First-principles data

Task: estimate the r2SCAN result for Y3Ga9Al2 (Immm).
Answer: energy above hull (E_hull) 31 meV/atom, atomization energy per atom 3.69 eV per atom, electronic DOS g(E_F) 0.24 per eV per atom, γ_bare 8.0 mJ/(mol K²) and volumetric mass density 6.00 g/cc

Q: What does r2SCAN give for TiFeAl (Pnma)?
A: The energy above hull (E_hull) is 71 meV/atom, the atomization energy per atom is 4.61 eV per atom, the electronic DOS g(E_F) is 0.44 per eV per atom, the γ_bare is 3.15 mJ/(mol K²) and the volumetric mass density is 5.11 g/cc.

Task: estimate the r2SCAN result for YFe2Al2C (P4/mmm).
Answer: energy above hull (E_hull) 141 meV/atom, atomization energy per atom 4.94 eV per atom, electronic DOS g(E_F) 0.40 per eV per atom, γ_bare 5.64 mJ/(mol K²) and volumetric mass density 5.21 g/cc

Q: What does r2SCAN give for one-dimensional long-period superstructure PdCu3 (P4/mmm)?
A: The energy above hull (E_hull) is 0.0 meV/atom, the atomization energy per atom is 4.05 eV per atom, the electronic DOS g(E_F) is 0.26 per eV per atom, the γ_bare is 2.44 mJ/(mol K²) and the volumetric mass density is 9.96 g/cc.
Measurements on PdCu3 (disordered fcc (A1), Fm-3m) find a Sommerfeld coefficient of 3.08 mJ/(mol K²).